First-principles data

r2SCAN with HSE06 band edges predicts that Zn substituting for In (Zn_In) in bixbyite In₂O₃ (#206) (24d site (0.28, 0, 0.25)) has an unpaired-spin count for q = +2 of 1, an unpaired-spin count for q = +1 of 0.00, an unpaired-spin count for q = 0 of 1 and an unpaired-spin count for q = -1 of 0.00. r2SCAN with HSE06 band edges predicts that interstitial Hf in orthorhombic-I HfO2 (Pbca) (remark: further charges may be stable) has an unpaired-spin count for q = +5 of 1, an unpaired-spin count for q = +4 of 0.00, an unpaired-spin count for q = +3 of 1, an unpaired-spin count for q = +1 of 1 and an unpaired-spin count for q = 0 of 0.00. r2SCAN with HSE06 band edges predicts that Ta substituting for Mo (Ta_Mo) in BaMo₄O₈(PO₄)₂ (#121) has an unpaired-spin count for q = +1 of 0.00, an unpaired-spin count for q = 0 of 1 and an unpaired-spin count for q = -1 of 0.00. r2SCAN+rVV10 with HSE06 band edges predicts that a native Te interstitial (Teᵢ) in antifluorite K₂Te (remark: further charges may be stable) has an unpaired-spin count for q = +2 of 0.00, an unpaired-spin count for q = 0 of 0.00, an unpaired-spin count for q = -1 of 1 and an unpaired-spin count for q = -2 of 0.00. r2SCAN with HSE06 band edges predicts that a Ge antisite on the Cu site (Ge_Cu) in stannite Cu₂CdGeSe₄ (remark: further charges may be stable) has an unpaired-spin count for q = +3 of 0.00, an unpaired-spin count for q = +2 of 1 and an unpaired-spin count for q = +1 of 0.00. r2SCAN with HSE06 band edges predicts that Li substituting for Zn (Li_Zn) in ordered Mg₀.₁₂₅Zn₀.₈₇₅O (#156) (1b site (1/3, 2/3, 0.5)) (remark: further charges may be stable) has an unpaired-spin count for q = 0 of 1 and an unpaired-spin count for q = -1 of 0.00. r2SCAN with HSE06 band edges predicts that S substituting for Cl (S_Cl) in Suzuki-type Na₆CdCl₈ (Wyck. 24e, frac. coords [0.24, 0, 0]) has an unpaired-spin count for q = +3 of 0.00, an unpaired-spin count for q = +2 of 1, an unpaired-spin count for q = +1 of 0.00, an unpaired-spin count for q = 0 of 1 and an unpaired-spin count for q = -1 of 0.00. r2SCAN with HSE06 band edges gives Cl on O's site in TiO2-II (Pbcn) (remark: further charges may be stable) an unpaired-spin count for q = +1 of 0.00 and an unpaired-spin count for q = 0 of 1. r2SCAN with HSE06 band edges predicts that Mg substituting for Y (Mg_Y) in A-type Y₂O₃ (remark: further charges may be stable) has an unpaired-spin count for q = +1 of 0.00, an unpaired-spin count for q = 0 of 1 and an unpaired-spin count for q = -1 of 0.00. r2SCAN+rVV10 with HSE06 band edges predicts that Cr substituting for Ti (Cr_Ti) in Ba₃TiS₅ (#140) has an unpaired-spin count for q = +1 of 1, an unpaired-spin count for q = 0 of 2, an unpaired-spin count for q = -1 of 3 and an unpaired-spin count for q = -2 of 4. r2SCAN with HSE06 band edges predicts that the O vacancy (V_O) in Li₈Ta₂O₉ (#2) (site multiplicity 2, Wyckoff letter i, coordinates 0.42, 0.36, 0.06) has an unpaired-spin count for q = +2 of 0.00, an unpaired-spin count for q = +1 of 1, an unpaired-spin count for q = 0 of 0.00 and an unpaired-spin count for q = -1 of 1. r2SCAN with HSE06 band edges gives a native F interstitial (Fᵢ) in ZnAu₂F₈ (#14) an unpaired-spin count for q = +1 of 0.00, an unpaired-spin count for q = 0 of 1 and an unpaired-spin count for q = -1 of 0.00.